Simulation summary

compound; space group; system; method; mean isomer shift against a source of ¹⁸⁹Ir [mm/s]
F₅Os; P2₁/c, monoclinic; 189Os nuclear gamma resonance (NGR) spectrum; r²SCAN+rVV10; 0.34